r²SCAN+rVV10 predicts that rhombohedral Ba₃Sc₄O₉ (R-3) has a cell volume (hexagonal axes) of 684.4 Å³, a number of atoms in the cell of 48 and a volume per atom of 14.26 Å³. r²SCAN+D3(BJ) gives monoclinic AlGeSe (C2/m) a cell volume (12 atoms) of 289.6 Å³ and a volume per atom of 24.13 Å³. r²SCAN gives CdFe2Te4 (P21) a cell volume of 449.3 Å³ and a number of formula units Z of 2. PBEsol gives orthorhombic Cs₈AgAuBr₆ (Immm) a cell volume of 1507 Å³ and a number of atoms in the cell of 32. PET-OMat-S (machine-learned potential) gives orthorhombic Fe₄Ni₃Pt₂ (Imm2) a cell volume of 224.8 Å³ and a number of atoms in the cell of 18. r²SCAN+rVV10 predicts that YPaBr8 (I-4) has a cell volume (20 atoms) of 582.2 Å³. HSEsol predicts that orthorhombic Nd₂Te₃ (Pnma) has a cell volume (Z = 4) of 632.0 Å³. CHGNet 0.3.0 (machine-learned potential) predicts that tetragonal Sm₂Fe₂O₃Se₂ (I4/mmm) has a cell volume (18 atoms) of 312.6 Å³. HSE06+D3 predicts that triclinic C₆H₇FO₃ (P1) has a cell volume (Z = 1) of 140.8 Å³ and a volume per atom of 8.280 Å³. LDA predicts that tetragonal In₆AlP₇ (I-4m2) has a cell volume (Z = 2) of 674.2 Å³. MACE-MPA-0+D3(BJ) (machine-learned potential) gives rhombohedral InTe (R3m) a cell volume (hexagonal axes) of 422.7 Å³, a number of formula units Z of 6 and a volume per atom of 35.23 Å³. BLYP predicts that Au2Ge (Fm-3m) has a cell volume (12 atoms) of 265.5 Å³. PBEsol predicts that trigonal CsZnBiBr₆ (P-31c) has a cell volume (18 atoms) of 696.2 Å³ and a volume per atom of 38.68 Å³. r²SCAN predicts that orthorhombic CaTiN₂ (Pmmn) has a cell volume (Z = 2) of 106.8 Å³. EAM (force field) gives Fe2CoNi (Cmcm) (remark: doubtful: it relaxed to a cell whose proportions differ from the given one's by over 8%) a cell volume (Z = 4) of 183.2 Å³. r²SCAN predicts that orthorhombic Nb₂PdSi₂ (Immm) has a cell volume (10 atoms) of 152.1 Å³. r²SCAN gives monoclinic Sc₅InN₆ (C2/m) a cell volume (24 atoms) of 280.3 Å³. r²SCAN predicts that K2SiTe3O12 (R-3m) has a cell volume (hexagonal axes) of 714.4 Å³, a number of formula units Z of 3 and a volume per atom of 13.23 Å³. LDA predicts that GaAlSb2 (Cm) has a cell volume (8 atoms) of 223.8 Å³. r²SCAN+rVV10 predicts that cubic MgSc₂O₄ (Fd-3m) has a cell volume (56 atoms) of 664.7 Å³. r²SCAN gives trigonal Zr₅Hg₄C₄ (P-3m1) a cell volume (13 atoms) of 223.2 Å³. r²SCAN predicts that TiPt2Al4 (R-3m) has a cell volume (hexagonal axes) of 330.5 Å³ and a number of atoms in the cell of 21. PBEsol predicts that C36 NbCo₂ has a cell volume (24 atoms) of 293.5 Å³. r²SCAN gives tetragonal K₂PtIn (P4/nmm) a cell volume of 299.7 Å³, a number of atoms in the cell of 8 and a volume per atom of 37.46 Å³. r²SCAN+D3(BJ)-ATM predicts that trigonal LaZrSbO₆ (P312) has a cell volume (Z = 1) of 129.9 Å³. PET-OMAD-S+D3(BJ) (machine-learned potential) predicts that rhombohedral In₂Ga₃As₂Sb₃ (R3m) has a cell volume (hexagonal axes) of 824.6 Å³ and a number of atoms in the cell of 30. r²SCAN+rVV10 predicts that NbMoMn3P5 (Pmc21) has a cell volume of 579.6 Å³, a number of formula units Z of 4 and a volume per atom of 14.49 Å³. r²SCAN-L gives tetragonal TiRh₂Pd (P4/mmm) a cell volume (Z = 1) of 57.78 Å³. N12 predicts that CsKIn2F6 (R3) has a cell volume (hexagonal axes) of 591.8 Å³ and a number of formula units Z of 3. TPSS gives rock-salt InN a cell volume (8 atoms) of 103.0 Å³. r²SCAN gives orthorhombic Ca₃SiO (Imma) a cell volume of 415.0 Å³, a number of formula units Z of 4 and a volume per atom of 20.75 Å³. CHGNet 0.3.0 (machine-learned potential) predicts that cubic Pt (Fm-3m) has a cell volume (4 atoms) of 62.88 Å³.